When monoclinic InTeI (P21/c) is calculated with r²SCAN+rVV10 (remark: without LO-TO splitting), the highest Γ-point phonon frequency is 191 cm^-1.